Crystal	Functional	Barrier height for holes going from BaZrO₃ to AlAs [eV]	Barrier height for electrons going from AlAs to BaZrO₃ [eV]
BaZrO₃(100) on top of AlAs(110)	r2SCAN+rVV10 with HSE06 band edges	-2.43	0.272